Calculated properties

- KLaPt2S6 [C2/m]: DFT-r2SCAN ρ 4.64 g/cm³, energy above the convex hull of competing phases 112 meV atom⁻¹, energy of cohesion 4.43 eV/atom
- In2TaMoS4 [P-6m2]: rev-vdW-DF2 ρ 6.42 g/cm³, energy above the convex hull of competing phases 44 meV atom⁻¹, density of states at the Fermi energy 0.35 per eV per atom
- Zr6NiSb2 [P-62m]: DFT-r2SCAN ρ 7.34 g/cm³, energy above the convex hull of competing phases -46 meV atom⁻¹, energy of cohesion 5.53 eV/atom, density of states at the Fermi energy 0.73 per eV per atom
- scheelite strontium tungstate [I41/a]: DFT-r2SCAN ρ 6.33 g/cm³, energy above the convex hull of competing phases -122 meV atom⁻¹, energy of cohesion 6.41 eV/atom; vs experiment: density 6.372 g/cm³ (tetragonal, X-ray)
- BaY2Si3O10 [P21/m]: DFT-r2SCAN ρ 4.27 g/cm³, energy above the convex hull of competing phases -9 meV atom⁻¹, energy of cohesion 6.73 eV/atom
- tantalum disilicide [Cmcm]: r2SCAN+rVV10 ρ 8.86 g/cm³, energy of cohesion 6.26 eV/atom, density of states at the Fermi energy 0.367 per eV per atom; vs experiment: TaSi2 (C40, P6222): density 9140 kg/m³
- YUSi [P4/nmm]: DFT-r2SCAN ρ 8.74 g/cm³, energy of cohesion 5.27 eV/atom, density of states at the Fermi energy 0.818 per eV per atom
- lithium tetrahydroberyllate [Fd-3m]: DFT-PBE ρ 0.86 g/cm³, energy above the convex hull of competing phases 80 meV atom⁻¹, energy of cohesion 2.52 eV/atom